Calculated properties

* CaSn2Se3 (Immm): r²SCAN+rVV10 B/G ratio 1.77, longitudinal acoustic velocity 4.24 km/s, shear-wave speed cs 2.41 km/s, average sound velocity 2.68 km/s, θ_Debye 266 K, κ_min 0.56 W m-1 K-1
* CsRb2TaPo4 (I-42m): GGA-PBEsol frequency of the lowest Γ-point optical mode (negative values denote imaginary frequencies) 26.42 cm-1
* CaB3O3(OH)5·4H2O (P21/c): r²SCAN+rVV10 cohesive energy E_coh 4.62 eV atom⁻¹
* Sc5SiS4 (I4/m), interstitial C: r²SCAN C binding energy (one added atom) -2.13 eV, ΔV_rel(C_i) 13.8 Å³, difference in total cell magnetic moment (with minus without one interstitial C atom) 0.00 Bohr magnetons
* PdNiLa₂P₂ (P6̄m2, no. 187): r²SCAN La 5d contribution to N(EF) in states per eV per La atom 0.45, La 4f contribution to N(EF) in states per eV per La atom 0.036, Ni 3d contribution to N(EF) in states per eV per Ni atom 0.10, Pd 4d contribution to N(EF) in states per eV per Pd atom 0.13, P 3p contribution to N(EF) in states per eV per P atom 0.12
* Mg5SeS4 (I4/mmm), (112) surface, ending in half a plane of MgSe over MgS, from the bulk band edges: HSE surface ionization potential 5.87 eV
* TlAcI, two-dimensional (2D) nanosheet: HISS ionization potential 4.13 eV
* SnNaP (P6₃mc, no. 186): r²SCAN and r²SCAN+rVV10 static dielectric constant 13.3
* Ba₃P₂O (Pbam, no. 55): r²SCAN+rVV10 shifted to the HSE06 gap index of refraction for a-polarized light (589 nm) 2.95, RI at 589 nm (along b) 3.14, refractive index nc at 589 nm 3.08
* Ga₄Ti₂Ho (I4/mmm, no. 139): r²SCAN modulus of elasticity in shear 63.1 GPa, tensile modulus 157 GPa, transverse contraction ratio 0.25, crystal density 7.30 g cm⁻³, inverse volume compressibility 103 GPa, universal anisotropy factor AU 0.41
* tetragonal zirconium dioxide, Be_Zr center: r²SCAN with HSE06 band edges (remark: further charges may be stable) transition level (0/2-) above Ev 1.54 eV, transition level (0/2-) below Ec 4.17 eV
* CsCl-type ruthenium monosilicide: r²SCAN V/N 12.4 Å³/atom
* Ca3In2As4 (C2/c): r²SCAN+rVV10 shifted to the HSE06 gap RI at 589 nm (32° from the c axis) 3.63, RI at 589 nm (along b) 3.91, index of refraction at 30° to the a-axis for a wavelength of 589 nm 3.91
* Pt₃RuLa₂Si₄ (P4̄m2, no. 115): r²SCAN average interband contribution to Im(ε) in the 800–2500 nm range 28
* Sn₅La₁₂S₂₈ (P1, no. 1): r²SCAN+rVV10 mean atoms-in-molecules (AIM) charge on La 1.95 e, mean atoms-in-molecules (AIM) charge on Sn 1.60 e, mean atoms-in-molecules (AIM) charge on S -1.12 e
* B₂CS (I4̄2d, no. 122), Si_B center, in the growth that favours it most: r²SCAN with HSE06 band edges defect formation energy E^f for a mid-gap Fermi level 2.19 eV
* CoNi5 (P-62m): r²SCAN V/N 10.5 Å³/atom
* LuRbS₂ (R3̄m, no. 166), (101̄1)-oriented surface, terminated by a half layer of Rb, with S beneath: r²SCAN+rVV10 shift of the outer Rb atoms toward the vacuum, relative to the slab midplane 0.33 angstrom
* PuAgBaTe₃ (Cmcm, no. 63): r²SCAN+rVV10 hole effective mass along [001] 0.46 mₑ, a-axis hole effective mass 0.58 mₑ, hole effective mass along the b axis 1.1 mₑ
* Cu₅Mg₃ (P4/mmm, no. 123): r²SCAN DOS at the Fermi level 0.29 per eV per atom
* AlYSr₂S₅ (Cmc2₁, no. 36), free carriers (electrons): r²SCAN + spin-orbit coupling Seebeck coefficient at 600 K and a carrier concentration of 1e+18 cm⁻³ -526 μV K⁻¹, Seebeck coefficient at 600 K and a carrier concentration of 1e+19 cm⁻³ -330 μV K⁻¹, Seebeck coefficient at 600 K and a carrier concentration of 1e+20 cm⁻³ -152 μV K⁻¹, Seebeck coefficient at 600 K and a carrier concentration of 1e+21 cm⁻³ -34 μV K⁻¹
* silver orthoborate (R32, no. 155): r²SCAN, with independent particles extinction coefficient k of the film at 193 nm 0.79, refractive index n of the film at 193 nm 1.91, thickness for OD 3 at 193 nm 134 nm
* Rb2CoPdO4 (Amm2): r²SCAN+U E(VB) − E(VB−1) in the spin channel of the valence-band maximum 0.01 eV
* Al₃BP₃Sb (Amm2, no. 38): GGA-PBEsol V/N 19.9 Å³/atom
* AlB2-type erbium disilicide: revPBE unit-cell parameter a 4.117 angstrom, cell length c 3.904 angstrom [experimental value: a = 3.79, c = 4.085 Å (AlB2 type)]
* CuPdTi (Pnma, no. 62): r²SCAN V/N 14.2 Å³/atom
* TiNiLa₂S₅ (Cmc2₁, no. 36): HSE computed minimum direct band gap 1.12 eV
* thulium cobaltite (Pnma, no. 62), at 600 K: r²SCAN+U cubic anharmonic force as a percentage of the harmonic force at classical thermal displacements 19, % of heat-carrying phonon scattering from 4ph processes 11, percentage contribution of tunneling to thermal conductivity 10
* melt-quenched amorphous Sc₂O₃, Nb_Sc center, mean over sites, Fermi level at the valence band's top, against bcc Nb and hcp Sc: r²SCAN (remark: the same calculation in HSE06 failed its lab check; a learned potential made the glass) E_f (q = +2) -2.27 eV, E_f (q = +1) 0.64 eV, E_f (q = 0) 4.06 eV, E_f (q = -1) 7.88 eV
* NbZr₄C₃N₂ (R3̄m, no. 166): r²SCAN mean density of states in a window of roughly ±0.2 eV centred on EF 0.224 states/eV per atom
* CuZn₂Y₂ (C2/m, no. 12): HSE V/N 21.1 Å³/atom
* InAg₃Ba₂Ge₄ (P4̄m2, no. 115): r²SCAN ρλ along the worst axis 53.0 ×10⁻¹⁶ Ω m²